Calculated properties

r2SCAN+SOC predicts that SnTiZr₂O₈ (P2, No. 3) has an electronic band gap at the r2SCAN+SOC level of 3.42 eV. r2SCAN+SOC predicts that C₄H₁₁N₉O₈ (P1̄, No. 2) has an electronic band gap at the r2SCAN+SOC level of 2.26 eV. r2SCAN+SOC predicts that Hf₂ON₂ (P1, No. 1) has an electronic band gap at the r2SCAN+SOC level of 2.28 eV. r2SCAN+SOC gives pseudowollastonite-type BaGeO₃ an electronic band gap at the r2SCAN+SOC level of 4.28 eV. r2SCAN+SOC predicts that Ag₄TeSe₂ (P1, No. 1) has an electronic band gap at the r2SCAN+SOC level of 0.46 eV. r2SCAN+SOC predicts that SnHg₂Br₆ (P1̄, No. 2) has an electronic band gap at the r2SCAN+SOC level of 1.82 eV. r2SCAN+SOC predicts that PbGe4O9 (C2) has an electronic band gap at the r2SCAN+SOC level of 3.97 eV. r2SCAN+SOC predicts that Pt₂FrSe₃ (R3̄m, No. 166) has an electronic band gap at the r2SCAN+SOC level of 1.05 eV. r2SCAN+SOC predicts that skinnerite (Cu₃SbS₃) has an electronic band gap at the r2SCAN+SOC level of 1.00 eV. In experiments on Cu3SbS3 (phase not stated), the band gap is 1.83 eV (approximate value). r2SCAN+SOC gives SnGa₃LaS₇ (P2₁/c, No. 14) an electronic band gap at the r2SCAN+SOC level of 2.53 eV. r2SCAN+SOC predicts that UPdSrO₆ (P3̄1c, No. 163) has an electronic band gap at the r2SCAN+SOC level of 1.43 eV. r2SCAN+SOC predicts that Ac₄N₂Te₂S (C2/m, No. 12) has an electronic band gap at the r2SCAN+SOC level of 1.02 eV.